r2SCAN+rVV10 predicts that melt-quenched amorphous Sn–Ge–S (14 at.% Sn, 32 at.% Ge and 54 at.% S) (remark: a learned potential made the glass; its conductivities tend to be high) has a Cahill-Pohl lower limit to the thermal conductivity at 300 K of 0.41 W m⁻¹ K⁻¹, a high-temperature minimum thermal conductivity (Cahill model) of 0.42 W m⁻¹ K⁻¹, a longitudinal sound speed c_L of 3.06 km s⁻¹ and a shear-wave velocity V_S of 1.69 km s⁻¹.
r2SCAN+rVV10 predicts that melt-quenched amorphous ZrLaHfOx (Zr:La:Hf = 50:30:20) (remark: a learned potential made the glass) has a Cahill-Pohl lower limit to the thermal conductivity at 300 K of 0.89 W m⁻¹ K⁻¹, a high-temperature minimum thermal conductivity (Cahill model) of 1.0 W m⁻¹ K⁻¹, a longitudinal sound speed c_L of 5.08 km s⁻¹ and a shear-wave velocity V_S of 2.57 km s⁻¹.
r2SCAN+rVV10 gives amorphous Hf88Al12 oxynitride with 50% N (remark: a learned potential made the glass) a Cahill-Pohl lower limit to the thermal conductivity at 300 K of 0.94 W m⁻¹ K⁻¹, a high-temperature minimum thermal conductivity (Cahill model) of 1.1 W m⁻¹ K⁻¹, a longitudinal sound speed c_L of 5.03 km s⁻¹ and a shear-wave velocity V_S of 2.62 km s⁻¹.
r2SCAN+rVV10 gives an amorphous solid of 100.0% C by atoms, at 3.4 g/cm³ (remark: a learned potential made the glass; the glass is under strong stress) a Cahill-Pohl lower limit to the thermal conductivity at 300 K of 1.8 W m⁻¹ K⁻¹, a high-temperature minimum thermal conductivity (Cahill model) of 6.7 W m⁻¹ K⁻¹, a longitudinal sound speed c_L of 17.0 km s⁻¹ and a shear-wave velocity V_S of 11.1 km s⁻¹.
r2SCAN+rVV10 predicts that melt-quenched amorphous Ge–As–Se (13 at.% Ge, 38 at.% As and 49 at.% Se) (remark: a learned potential made the glass; its conductivities tend to be high) has a Cahill-Pohl lower limit to the thermal conductivity at 300 K of 0.28 W m⁻¹ K⁻¹, a high-temperature minimum thermal conductivity (Cahill model) of 0.28 W m⁻¹ K⁻¹, a longitudinal sound speed c_L of 2.32 km s⁻¹ and a shear-wave velocity V_S of 1.22 km s⁻¹.
r2SCAN+rVV10 predicts that melt-quenched amorphous Ge–As–Te–Se (44 at.% Ge, 8 at.% As, 24 at.% Te and 24 at.% Se) (remark: a learned potential made the glass; its conductivities tend to be high) has a Cahill-Pohl lower limit to the thermal conductivity at 300 K of 0.33 W m⁻¹ K⁻¹, a high-temperature minimum thermal conductivity (Cahill model) of 0.34 W m⁻¹ K⁻¹, a longitudinal sound speed c_L of 2.71 km s⁻¹ and a shear-wave velocity V_S of 1.50 km s⁻¹.
r2SCAN+rVV10 gives melt-quenched amorphous Ge–Te (35 at.% Ge and 65 at.% Te) (remark: a learned potential made the glass; its conductivities tend to be high) a Cahill-Pohl lower limit to the thermal conductivity at 300 K of 0.27 W m⁻¹ K⁻¹, a high-temperature minimum thermal conductivity (Cahill model) of 0.27 W m⁻¹ K⁻¹, a longitudinal sound speed c_L of 2.40 km s⁻¹ and a shear-wave velocity V_S of 1.32 km s⁻¹.
r2SCAN+rVV10 gives melt-quenched amorphous Ge–Sb–S (39 at.% Ge, 23 at.% Sb and 38 at.% S) (remark: a learned potential made the glass; its conductivities tend to be high) a Cahill-Pohl lower limit to the thermal conductivity at 300 K of 0.42 W m⁻¹ K⁻¹, a high-temperature minimum thermal conductivity (Cahill model) of 0.43 W m⁻¹ K⁻¹, a longitudinal sound speed c_L of 3.19 km s⁻¹ and a shear-wave velocity V_S of 1.80 km s⁻¹.
r2SCAN+rVV10 gives melt-quenched amorphous Zr-La-O-N (cation ratio Zr:La = 95:5, N/(N+O) = 0.2) (remark: a learned potential made the glass) a Cahill-Pohl lower limit to the thermal conductivity at 300 K of 1.0 W m⁻¹ K⁻¹, a high-temperature minimum thermal conductivity (Cahill model) of 1.2 W m⁻¹ K⁻¹, a longitudinal sound speed c_L of 5.89 km s⁻¹ and a shear-wave velocity V_S of 3.06 km s⁻¹.
r2SCAN+rVV10 gives melt-quenched amorphous As–Te–Se (39 at.% As, 13 at.% Te and 48 at.% Se) (remark: a learned potential made the glass; its conductivities tend to be high) a Cahill-Pohl lower limit to the thermal conductivity at 300 K of 0.25 W m⁻¹ K⁻¹, a high-temperature minimum thermal conductivity (Cahill model) of 0.26 W m⁻¹ K⁻¹, a longitudinal sound speed c_L of 2.17 km s⁻¹ and a shear-wave velocity V_S of 1.14 km s⁻¹.
r2SCAN+rVV10 gives melt-quenched amorphous B0.529C0.114N0.357:H (30 at.% H, 2.038 g/cc) (remark: a learned potential made the glass) a Cahill-Pohl lower limit to the thermal conductivity at 300 K of 1.9 W m⁻¹ K⁻¹, a high-temperature minimum thermal conductivity (Cahill model) of 3.2 W m⁻¹ K⁻¹, a longitudinal sound speed c_L of 10.1 km s⁻¹ and a shear-wave velocity V_S of 5.66 km s⁻¹.
r2SCAN+rVV10 gives melt-quenched amorphous AlLiSrOx (Al:Li:Sr = 61:20:19) (remark: a learned potential made the glass) a Cahill-Pohl lower limit to the thermal conductivity at 300 K of 1.1 W m⁻¹ K⁻¹, a high-temperature minimum thermal conductivity (Cahill model) of 1.4 W m⁻¹ K⁻¹, a longitudinal sound speed c_L of 6.19 km s⁻¹ and a shear-wave velocity V_S of 3.46 km s⁻¹.
r2SCAN+rVV10 predicts that melt-quenched amorphous Si-Zr-O-N (cation ratio Si:Zr = 89:11, N/(N+O) = 0.76) (remark: a learned potential made the glass) has a Cahill-Pohl lower limit to the thermal conductivity at 300 K of 1.5 W m⁻¹ K⁻¹, a high-temperature minimum thermal conductivity (Cahill model) of 2.0 W m⁻¹ K⁻¹, a longitudinal sound speed c_L of 8.67 km s⁻¹ and a shear-wave velocity V_S of 4.88 km s⁻¹.
r2SCAN+rVV10 predicts that amorphous Si69Al31 oxide (remark: a learned potential made the glass; the cells have voids) has a Cahill-Pohl lower limit to the thermal conductivity at 300 K of 1.1 W m⁻¹ K⁻¹, a high-temperature minimum thermal conductivity (Cahill model) of 1.2 W m⁻¹ K⁻¹, a longitudinal sound speed c_L of 5.97 km s⁻¹ and a shear-wave velocity V_S of 3.56 km s⁻¹.
r2SCAN+rVV10 predicts that melt-quenched amorphous Sb–Te–Se (33 at.% Sb, 31 at.% Te and 36 at.% Se) (remark: a learned potential made the glass; its conductivities tend to be high) has a Cahill-Pohl lower limit to the thermal conductivity at 300 K of 0.25 W m⁻¹ K⁻¹, a high-temperature minimum thermal conductivity (Cahill model) of 0.25 W m⁻¹ K⁻¹, a longitudinal sound speed c_L of 2.22 km s⁻¹ and a shear-wave velocity V_S of 1.19 km s⁻¹.
r2SCAN+rVV10 predicts that melt-quenched amorphous NbTaHfOx (Nb:Ta:Hf = 45:33:22) (remark: a learned potential made the glass) has a Cahill-Pohl lower limit to the thermal conductivity at 300 K of 0.77 W m⁻¹ K⁻¹, a high-temperature minimum thermal conductivity (Cahill model) of 0.83 W m⁻¹ K⁻¹, a longitudinal sound speed c_L of 4.17 km s⁻¹ and a shear-wave velocity V_S of 2.31 km s⁻¹.
r2SCAN+rVV10 predicts that melt-quenched amorphous Ge–Sb–Se (10 at.% Ge, 11 at.% Sb and 79 at.% Se) (remark: a learned potential made the glass; its conductivities tend to be high) has a Cahill-Pohl lower limit to the thermal conductivity at 300 K of 0.24 W m⁻¹ K⁻¹, a high-temperature minimum thermal conductivity (Cahill model) of 0.24 W m⁻¹ K⁻¹, a longitudinal sound speed c_L of 2.07 km s⁻¹ and a shear-wave velocity V_S of 1.09 km s⁻¹.